Calculated properties

Within r2SCAN meta-GGA, As2 Hf2 Ti3 in C2/m is found to have an ω_p of 1.95 eV, an rms Fermi velocity ⟨v_F²⟩^(1/2) of 2.00 ×10⁵ m/s, a ρ_0λ product of 28.7 ×10⁻¹⁶ Ω m², a minimum plasma frequency of 1.67 eV, a largest principal plasma frequency of 2.18 eV and a product of resistivity and electron mean free path along the most favourable axis of 22.7 ×10⁻¹⁶ Ω m².